Calculated properties

cubic double perovskite Sr2AlTaO6
functional: r2SCAN
optical dielectric constant: 4.02
lowest zone-centre optical mode frequency: 47 1/cm
maximum phonon frequency ω_max at Γ (with NAC): 868 1/cm
average polar-mode frequency ⟨ω⟩: 198 1/cm

BeZnSi2As4 in I-4
functional: r2SCAN
optical dielectric constant: 10.3
lattice contribution to the static dielectric constant: 1.28
refractive index (RI): 3.21
Δn: 0.037
sub-gap reflectivity R: 0.275
optical polarizability: 29.1 Å³ per formula unit